DFT results

When Au<sub>3</sub>La<sub>2</sub>Sb in Pmm2 is calculated with r²SCAN, the mass density is 10.64 g/cm3, the E<sub>coh</sub> per atom is 4.41 eV/atom and the total DOS at the Fermi energy is 0.45 per eV per atom.